DFT results

According to r2SCAN+rVV10 fit to orders, Monte Carlo, Cs2MnO2 (I4/mmm) (transition: Néel) has a T_N (fit to magnetic configurations) of 114 K.
At the r2SCAN meta-GGA level, LuBiO2Cl2 (P4mm) shows a density of 7.74 g/cm^3, a formation energy ΔEcp relative to the most competing phases of 38 meV/atom and a cohesive energy per atom of 4.81 eV per atom.
At the HSE06 hybrid DFT level, SiNF (Pca21) shows a calculated direct gap Eg^dir of 7.49 eV.
At the r2SCAN, harmonic level, CsNbI4Cl2 (I-4m2) shows a softest optical mode frequency at the Γ point (r2SCAN, negative for an unstable mode) of -20 1/cm, a r2SCAN maximum zone-center phonon frequency without the nonanalytic correction of 345 1/cm, a lowest cell-doubling phonon frequency (r2SCAN, negative if imaginary) of -8 1/cm, a frequency of the most unstable phonon mode from r2SCAN (negative, or 0 if all modes are stable) of -20 1/cm and a phonon cutoff frequency from r2SCAN of 374 1/cm.
At the DFT (PBE) level, the (101) surface of Zr2PdH2 (I4/mmm) shows a surface energy per unit area of 1.60 J/m².
At the SevenNet-l3i5 (machine-learned potential) level, ZrWN (P4/nmm) shows a frequency of the lowest Γ-point optical mode (negative values denote imaginary frequencies) of 35.08 1/cm.
According to SevenNet-0 (machine-learned potential), Sr2CaO3 (P-3m1) has a frequency of the lowest Γ-point optical mode (negative values denote imaginary frequencies) of 91.48 1/cm.
At the HSE06 hybrid DFT level, K3TaO4 (P-62m) shows a calculated Eg of 4.52 eV.
According to WC, wurtzite zinc(II) oxide (P63mc) has a calculated minimum direct band gap of 0.703 eV. As measured, it has a band gap of 3.2 eV (wurtzite).
According to PET-OMAD, quasi-harmonic to first order (on a structure that the potential relaxed and DFT didn't), ZnZrN2 (P63/mmc) has a mean linear thermal expansivity at room temperature calculated with a machine-learned force field (MLFF) of 3.4 ppm/K, a MLIP-predicted mean CLTE, 300 K to 1000 K of 4.5 ppm/K, a mean Grüneisen constant at room temperature using a machine-learned force field of 0.71, a MLIP-predicted coefficient of thermal expansion αa at room temperature of 0.6 ppm/K, a b-axis CTE at room temperature (ML potential) of 0.6 ppm/K and a linear thermal expansion coefficient αc at room temperature calculated with a machine learning interatomic potential of 8.8 ppm/K.
According to DFT (PBE), KAg2SbSe4 (I222) has a density of 4.67 g/cm^3, a formation energy ΔEcp relative to the most competing phases of 21 meV/atom and a cohesive energy per atom of 2.76 eV per atom.
According to WC, HfZr2TiO8 (Cmmm) (-3% isotropic strain within the (001) plane) has a calculated minimum direct band gap of 2.566 eV.